Calculated properties

crystal; space group; functional; result
Cl5 Cs1 La1 Li1; C2/c; r2SCAN+rVV10; "Li quadrupolar coupling magnitude 0.035 MHz; highest Li NQR frequency 0.019 MHz; V_zz at the La nucleus -5.04 ×10²¹ V/m²; η_Q(La) 0.64; La quadrupolar coupling magnitude 25.1 MHz; highest La NQR frequency 5.15 MHz"
LiTaCoGa; F-43m; r2SCAN shifted to the HSE06 gap; "long-wavelength refractive index 4.41; electronic dielectric constant 19.4; 589 nm refractive index 6.10; direct-transition absorption onset at α = 1 × 10⁴ cm⁻¹ 2.01 eV; computed offset of the absorption onset above the band gap 0.44 eV; direct-transition absorption onset at α = 10 × 10⁴ cm⁻¹ 2.20 eV"